Q: What does DFT (r2SCAN) give for CuCoLaGe2 (space group I-4m2)?
A: The cell volume V (Z = 2) is 179.2 Å³.

Task: estimate the DFT-PBE result for B2 PdCu (space group Pm-3m).
Answer: cell volume V (2 atoms) 27.42 Å³

Task: estimate the DFT (r2SCAN) result for VMgLi2Si5O13 (space group P-1).
Answer: cell volume V 498.1 Å³ and number of formula units Z 2

Task: estimate the r²SCAN+rVV10 result for AtCl3 (space group Cmc21).
Answer: cell volume V 489.9 Å³ and number of formula units Z 4

Task: estimate the r²SCAN-L result for Zn4BeMgSe2Te4 (space group Cm).
Answer: cell volume V (24 atoms) 626.1 Å³ and volume per atom 26.09 Å³

Task: estimate the DFT (r2SCAN) result for Ni4GeSi (space group P-6m2).
Answer: cell volume V 66.55 Å³, number of atoms in the cell 6 and volume per atom 11.09 Å³

Q: What does DFT-PBEsol give for Bi2SrS6 (space group P-31m)?
A: The cell volume V is 245.9 Å³, the number of formula units Z is 1 and the volume per atom is 27.32 Å³.

Q: What does hybrid DFT (HSE06) give for β-Ag2Te (space group P21/c)?
A: The cell volume V (Z = 4) is 280.3 Å³ and the volume per atom is 23.36 Å³.

Q: What does hybrid DFT (HSE06) give for Zn2SnSe4 (space group P-42m)?
A: The cell volume V is 180.8 Å³ and the number of formula units Z is 1.

Task: estimate the DFT-PBEsol result for PtK2S2 (space group Cmc2_1).
Answer: cell volume V 486.7 Å³ and number of atoms in the cell 20

Q: What does DFT-PBEsol give for Co2Ir3Mo (space group P-6m2)?
A: The cell volume V is 79.33 Å³ and the number of atoms in the cell is 6.

Q: What does r²SCAN+rVV10 give for TaNSe (space group Pmmn)?
A: The cell volume V is 111.7 Å³ and the number of atoms in the cell is 6.